crystal	space group	theory	result
MoGaCuO₅	No. 61	DFT (r2SCAN)	calculated least direct gap 1.53 eV
FeMnV₆	No. 123	DFT (r2SCAN)	formation energy -0.07 eV/atom
NpNaRb₂O₄	No. 10	hybrid DFT (HSE06)	calculated band gap 3.30 eV
CdNaI₃	No. 12	r²SCAN+D3(BJ)	lowest optical phonon at the zone centre (negative if imaginary) 19.70 cm⁻¹; mean electronic relative permittivity 4.088; long-wavelength refractive index (mean over directions) 2.022